crystal & space group & system & theory & remark & result \\
\hline
Cu(C3H4O3N)2·2H2O & P-1 & - & r2SCAN+rVV10 & - & electron density-of-states effective mass 13 m_0; Nc at 300 K 1.1e+21 cm^-3; gap to the next-higher conduction band in the same spin channel 1.09 eV; energy offset to the CBM of the other spin channel 1.14 eV; mh* 21 m_0; effective hole mass for density of states calculations 9.0 m_0 \\
Fe3NiAs4 & Pm & - & r2SCAN & - & As 4p orbital occupancy per atom 3.7; centre of gravity of the occupied As 4p states with respect to the Fermi energy -4.61 eV \\
ZnCaSrP₂ & Cmc2₁ & at T = 300 K & r2SCAN & - & 50% quantile of the κL-weighted phonon frequency distribution for a 100 nm grain size 68 1/cm; 90% quantile of the κL-weighted phonon frequency distribution for a 100 nm grain size 152 1/cm \\
Sr₄CuAs₃O₁₂ & I4̄2d & - & r2SCAN & - & average volume per atom 15 A^3/atom \\
Al₃La₉O₂ & P3̄m1 & - & r2SCAN & - & La 5d orbital occupancy per atom 2.1; centre of gravity of the occupied La 5d states with respect to the Fermi energy -1.46 eV; La 4f orbital occupancy per atom 0.1; centre of gravity of the occupied La 4f states with respect to the Fermi energy -1.55 eV; Al 3p orbital occupancy per atom 2.1; centre of gravity of the occupied Al 3p states with respect to the Fermi energy -1.32 eV \\
TiPO₄F & C2/c & negative charge carriers (e⁻) & HSE06 + spin-orbit coupling & - & absolute Seebeck coefficient S(T = 600 K) at doping level N = 1e+18 cm⁻³ -765 uV/K; absolute Seebeck coefficient S(T = 600 K) at doping level N = 1e+19 cm⁻³ -567 uV/K; absolute Seebeck coefficient S(T = 600 K) at doping level N = 1e+20 cm⁻³ -370 uV/K; absolute Seebeck coefficient S(T = 600 K) at doping level N = 1e+21 cm⁻³ -180 uV/K \\
Ir₃Ru₂ & P2₁/m & - & r2SCAN & - & ε2^inter(0.5 eV) 89; ε2^inter(0.75 eV) 51; ε2^inter(1 eV) 40; ε2^inter(1.25 eV) 44; ε2^inter(1.5 eV) 37; ε2^inter(2 eV) 38 \\
ZnCaSrN₂ & I4mm & negative charge carriers (e⁻) & r2SCAN + spin-orbit coupling & The undoped crystal's own electrons and holes change the coefficient by 10 μV/K or more up to 10¹⁸ per cm³ at 900 K, and the second set's often at heavier doping and lower temperature too. Those values hang on the gap, and on giving electrons and holes the same relaxation time. r2SCAN usually makes a gap too narrow. HSE06 gives these bands a gap of 1.68 eV & absolute Seebeck coefficient S(T = 900 K) at doping level N = 1e+18 cm⁻³ -622 uV/K; absolute Seebeck coefficient S(T = 900 K) at doping level N = 1e+19 cm⁻³ -601 uV/K; absolute Seebeck coefficient S(T = 900 K) at doping level N = 1e+20 cm⁻³ -406 uV/K; absolute Seebeck coefficient S(T = 900 K) at doping level N = 1e+21 cm⁻³ -215 uV/K \\
cubic Si (100) with a cubic TiC (100) overlayer & - & - & r2SCAN+rVV10 with HSE06 band edges & this method failed a lab check: a barrier's change between two metals on one substrate & n-type barrier height 0.426 eV; p-type barrier height 0.690 eV \\
CrLi₂P₂O₇ & P2₁ & - & r2SCAN+U & - & average volume per atom 12 A^3/atom \\
BaB₂Se₆ & Cmce & Cl atom occupying a Se lattice site (Cl_Se), Wyckoff site 16g, x = 0.21, y = 0.19, z = 0.59 & r2SCAN with HSE06 band edges & - & (+/0) charge transition level above the VBM 0.91 eV; (+/0) charge transition level below the CBM 1.81 eV; (0/-) charge transition level above the VBM 1.04 eV; (0/-) charge transition level below the CBM 1.67 eV \\
Ga₂Pt₈LaCa & P6/mmm & - & r2SCAN & - & La 5d orbital occupancy per atom 1.9; centre of gravity of the occupied La 5d states with respect to the Fermi energy -3.13 eV; La 4f orbital occupancy per atom 0.2; centre of gravity of the occupied La 4f states with respect to the Fermi energy -2.03 eV; Pt 5d orbital occupancy per atom 9.0; centre of gravity of the occupied Pt 5d states with respect to the Fermi energy -3.26 eV \\